Simulation summary

When Y3BiO7 (Cmcm) is calculated with r2SCAN, the conduction-band Fröhlich electron–phonon coupling constant is 2.33, the electron polaron binding energy Ep is 137 meV, the polaron effective mass m*p (electron) is 1.1 m₀, the hole Fröhlich coupling constant is 3.87, the hole polaron binding energy is 237 meV and the mean LO phonon frequency ωLO is 57 meV.